Within GGA-PBEsol, Ni₄ZrMg (space group F-43m) is found to have an energy of formation of -0.43 eV per atom.